First-principles data

r2SCAN meta-GGA gives Al$_3$CHf$_3$ (space group Fd$\bar{3}$m, cubic) a volume of the conventional unit cell of 1835 Å³, a number of atoms in the cell of 112 and a volume per atom of 16.38 Å³.